formula, symmetry, system, functional, remark, result
C₃₀H₂₄O₄P₂, #2, -, DFT-HSE06, -, calculated smallest valence-to-conduction band separation at the same k-point 4.86 eV; calculated band gap in the presence of spin-orbit coupling 4.81 eV
BaHfGe₂O₇, #5, T = 300 K, DFT-r2SCAN, -, cubic force at classical thermal amplitudes (% of harmonic) 15; four-phonon scattering as a percentage of all scattering of heat-carrying phonons 7; percentage of lattice thermal conductivity from wave-like tunnelling 6
Ni5Zn2B2, Cmce, -, DFT-r2SCAN, -, imaginary part of the dielectric constant due to interband transitions at 0.5 eV 76; imaginary part of the dielectric constant due to interband transitions at 0.75 eV 55; imaginary part of the dielectric constant due to interband transitions at 1 eV 42; imaginary part of the dielectric constant due to interband transitions at 1.25 eV 34; imaginary part of the dielectric constant due to interband transitions at 1.5 eV 29; imaginary part of the dielectric constant due to interband transitions at 2 eV 18
ordered MgSiAs₀.₅P₁.₅, #5, -, r2SCAN shifted to the HSE06 gap, -, calculated optical absorption onset relative to E_g 0.81 eV; threshold energy for direct absorption of 10 per micrometer 3.32 eV; direct contribution to the absorption coefficient at 589 nm 0.0052 per μm; ideal PCE at 0.5 μm absorber thickness (direct transitions only) 5.9 %
Ag₃PS₄, #31, "phosphorus-site rhodium (Rh_P), on 1 of 4 sublattice sites", OFR2, doubtful: it includes the strain energy of another functional's geometry, substitution energy 1.38 eV
AgNbO(SeO3)2, Cmcm, -, r2SCAN + SOC, "The holes are so heavy that they may hop rather than move in bands, which the calculation assumes", undoped Seebeck coefficient at 900 K -836 μV/K
ordered Cs₃AuBr₀.₅Cl₁.₅, #12, -, r2SCAN+rVV10, -, energy above the convex hull 65 meV per atom; cohesive energy 3.03 eV per atom; theoretical density 4.36 g/cm³; ΔE_f with SOC -1.534 eV per atom
YMnCo₄(213̄0) slab, #187, -, DFT-r2SCAN, -, surface energy 2.07 J/m²
Fe₃Co₂Al₃, #160, -, PBEsol+DMFT at 600 K with a fixed double counting, -, "minimum of the magnetic-ion character at the VBM and at the CBM (DMFT, 0 if gapless or if the gap is set by a wide band) 0.00 %; DMFT average long-lived local moment per Fe atom 1.09 μB"
glassy In₄₀O₆₀, -, "indium-site manganese (Mn_In), mean over sites, Fermi level at the valence band's top, against δ-Mn and tetragonal In", DFT-r2SCAN, the same calculation in HSE06 failed its lab check; a learned potential made the glass, formation energy E^f[X^q] at q = +1 -1.68 eV; formation energy E^f[X^q] at q = 0 -0.36 eV
Sc₂Ru₅GaSi₂, #127, -, DFT-r2SCAN, -, average net Bader charge per Sc atom 1.63 e; average net Bader charge per Ru atom -1.00 e; average net Bader charge per Ga atom 0.30 e; average net Bader charge per Si atom 0.71 e
Fe₂CoMn₃, #10, -, optB86b-vdW, -, magnetic moment 0.00 μB/atom